* C1 N3 Ti4 in R$\bar{3}$m: r²SCAN relative spread of the superconducting gap Δ$_k$ across the Fermi surface in r2SCAN 44 %, clean-limit coherence length (r2SCAN) 94 nm, λ$_L$ (clean limit, r2SCAN) 39 nm, twice the first moment of the Eliashberg function α²F(ω) in r2SCAN 1184 meV², ω$_{ln}$ 36.3 meV